Computed values

When Zr–Ta–B–N glass (50 at.% Zr, 10 at.% Ta, 5 at.% B and 35 at.% N) is calculated with r2SCAN (remark: a learned potential made the glass; some cells are partly ordered; this method failed its lab check), the thermal conductivity k at 300 K is 3.18 W m⁻¹ K⁻¹, the electronic contribution to the thermal conductivity at 300 K is 2.63 W m⁻¹ K⁻¹ and the vibrational thermal conductivity κ_vib (300 K) is 0.55 W m⁻¹ K⁻¹.